First-principles data

Formula  Space group  Method  Result
PtTeSe  P-3m1, no. 164  r2SCAN+rVV10  unit cell volume 276.7 Å³; number of atoms in the cell 12
LiAc₂WO₆ (lithium actinium tungsten oxide)  P2₁/c, no. 14  r2SCAN+U  unit cell volume (20 atoms) 264.0 Å³
Cs₂PtF₆ (cesium platinum fluoride)  Fm-3m, no. 225  DFT-LDA  unit cell volume 640.1 Å³; number of formula units Z 4
CaSc₂O₄ (calcium scandium oxide)  C2/m, no. 12  r²SCAN  unit cell volume (28 atoms) 337.4 Å³